When Au$_3$RhLa$_2$ [Pmm2] is calculated with DFT (r2SCAN), the field gradient Vzz (Rh) is -13.6 ×10²¹ V/m² and the field gradient's asymmetry (Rh) is 0.42.

When BiRhBa$_2$N [P4/mmm] is calculated with r2SCAN+rVV10, the field gradient Vzz (Ba) is 12.9 ×10²¹ V/m², the field gradient's asymmetry (Ba) is 0.42, the quadrupole coupling size (Ba) is 73.3 MHz, the highest NQR line (Ba) is 37.7 MHz, the field gradient Vzz (Rh) is -18.5 ×10²¹ V/m² and the field gradient's asymmetry (Rh) is 0.00.